At the HSE06+D3 level, cubic CuAt (space group F4̄3m, cubic) shows a calculated band gap of 1.36 eV. According to r2SCAN+rVV10, rhombohedral phosphoric acid (H₃PO₄) (space group R3, rhombohedral) has a calculated band gap of 6.70 eV. According to DFT-r2SCAN, cubic Cu₃ZnO₄ (copper zinc oxide) (space group P4̄3n, cubic) has a calculated band gap of 0.64 eV. At the DFT-HSE06 level, orthorhombic LaYMn₂Ru₂P₄ (space group C222, orthorhombic) shows a calculated band gap of 0.00 eV. According to DFT-r2SCAN, orthorhombic Ba₃Zn₂Ga₃ intermetallic (space group Cmcm, orthorhombic) has a calculated band gap of 0.00 eV. At the DFT-HSE06 level, trigonal BaBiAtO₆ (space group P312, trigonal) shows a calculated band gap of 2.92 eV. According to DFT-HSE06, monoclinic Cu₃MoAsSe₃ (space group Cm, monoclinic) has a calculated band gap of 1.21 eV. According to DFT-HSE06, Sr4AsS2Cl (space group I4/mmm) has a calculated band gap of 1.86 eV. According to DFT-r2SCAN, hexagonal Sr₂Pd₁₂Ga₇ intermetallic (space group P6̄, hexagonal) has a calculated band gap of 0.00 eV. According to r2SCANh, cubic TaCu₃Po₄ (space group P4̄3m, cubic) has a calculated band gap of 1.53 eV. According to DFT-HSE06, orthorhombic InSb₃Se₂Te₄ (space group Imm2, orthorhombic) has a calculated band gap of 0.00 eV. According to DFT-r2SCAN, cubic Sc₂MgRh intermetallic (space group Fm3̄m, cubic) has a calculated band gap of 0.00 eV. At the DFT-r2SCAN level, monoclinic Ag₃POTe₃ (space group Cm, monoclinic) shows a calculated band gap of 0.28 eV. At the DFT-HSE06 level, a (1 1 0)-oriented surface of tetragonal Sc₅PtIn₄ intermetallic (space group P4/mmm, tetragonal) (d_slab = 9.2 Å) shows a calculated band gap of 0.00 eV. At the DFT-HSE06 level, tetragonal ordered Mg₀.₅Zn₀.₅O (space group P4/nmm, tetragonal) shows a calculated band gap of 3.83 eV. When Mg0.5Zn0.5O (alloy) is measured, the band gap is 4.5 eV (film). According to DFT-PBEsol, monoclinic Mn₄CoGa intermetallic (space group C2/m, monoclinic) (remark: doubtful) has a calculated band gap of 0.00 eV. At the DFT-HSE06 level, monoclinic RbMnBr₄ (rubidium manganese bromide) (space group C2/c, monoclinic) shows a calculated band gap of 0.73 eV. At the HSE12s level, PtSe2 (space group R-3m) shows a calculated band gap of 0.47 eV. Experiment gives PtSe2 (1T, P-3m1) a band gap of 0.62 eV (film, bilayer, scanning tunneling spectroscopy). At the HSEsol level, trigonal SrTiV₂O₈ (strontium titanium vanadium oxide) (space group P3̄m1, trigonal) shows a calculated band gap of 3.67 eV. According to DFT-r2SCAN, tetragonal Mn₄AlSnGe (manganese aluminum tin germanide) (space group I4/mmm, tetragonal) has a calculated band gap of 0.00 eV. According to rVV10, a free-standing 2D crystal of orthorhombic CdSn₂S₃ (cadmium tin sulfide) (space group Imm2, orthorhombic) (1-layer-thick film) has a calculated band gap of 1.01 eV. At the DFT-r2SCAN level, Fe5GaAl4 (space group P4/mmm) shows a calculated band gap of 0.00 eV. According to GW (G₀W₀@r2SCAN), tetragonal PbPr₂Se₄ (lead praseodymium selenide) (space group I4̄2d, tetragonal) (start: r²SCAN) (remark: 4f levels left out) has a calculated band gap of 2.63 eV. At the rVV10 level, C5H3ClN2O2 (space group P1) (at 2 GPa) shows a calculated band gap of 2.22 eV.